DFT results

LiNiPO4 (Pnma) by HSEsol (remark: without LO-TO splitting) -> highest phonon wavenumber at q = 0 (without LO–TO splitting) 1173 cm⁻¹